{"formula": "GaMg₂Ca", "sg": "P4/nmm", "xc": "DFT (r2SCAN)", "field gradient Vzz (Ca) [×10²¹ V/m²]": 1.31, "field gradient's asymmetry (Ca)": 0.00, "quadrupole coupling size (Ca) [MHz]": 1.30, "highest NQR line (Ca) [MHz]": 0.278, "field gradient Vzz (Ga) [×10²¹ V/m²]": -1.97, "field gradient's asymmetry (Ga)": 0.00}
{"formula": "ZrCuSi2", "sg": "P4/nmm", "xc": "DFT (r2SCAN)", "field gradient Vzz (Zr) [×10²¹ V/m²]": 0.30, "field gradient's asymmetry (Zr)": 0.00, "quadrupole coupling size (Zr) [MHz]": 1.27, "highest NQR line (Zr) [MHz]": 0.381, "field gradient Vzz (Cu) [×10²¹ V/m²]": 0.68, "field gradient's asymmetry (Cu)": 0.00}